Simulation summary

CaMo2O4 (space group Cm) / r²SCAN+U shifted to the HSE06 gap / computed onset above band gap 0.32 eV / onset of direct absorption at 10 per μm 3.75 eV / direct absorption at 589 nm 0.00 per μm / efficiency of an ideal solar cell 0.5 μm thick by direct absorption 5.5 %
BiGaAlSe4 (space group P4/nnc) / r²SCAN shifted to the HSE06 gap + SOC / computed onset above band gap 0.19 eV / onset of direct absorption at 10 per μm 2.34 eV / direct absorption at 589 nm 0.00 per μm / efficiency of an ideal solar cell 0.5 μm thick by direct absorption 15.0 %